Q: What does r2SCAN give for SrIrF6 (R-3)?
A: The Curie temperature is 0.71 K, the mean field temperature is 0.97 K, the Curie Weiss temperature is 0.97 K, the magnon bandwidth is 1.0 meV, the spin wave stiffness is 2.3 meV Å² and the exchange stiffness is 0.01 pJ/m.

Task: estimate the r2SCAN result for MnPb2LiO6 (R3, #146).
Answer: Curie temperature 237 K, mean field temperature 323 K, Curie Weiss temperature 323 K and magnon bandwidth 109 meV

Task: estimate the r2SCAN result for ZnMgY2 (P4/mmm, #123).
Answer: Curie temperature 16 K, mean field temperature 20 K, Curie Weiss temperature 20 K and magnon bandwidth 138 meV

Task: estimate the r2SCAN result for Cs2RbCdF6 (Fm-3m).
Answer: Curie temperature 78 K, mean field temperature 402 K, Curie Weiss temperature 384 K and magnon bandwidth 2070 meV